DFT results

r²SCAN gives TmCo3B2 [No. 191] a total mag. moment w/o 4f contribution of 0.27 μB per formula unit, a magnetization excluding 4f moments of 0.050 T and a percentage spin polarisation at EF without 4f moments of -5. r²SCAN gives PrMgNi4 [No. 216] a total mag. moment w/o 4f contribution of 0.68 μB per formula unit, a magnetization excluding 4f moments of 0.090 T and a percentage spin polarisation at EF without 4f moments of -51.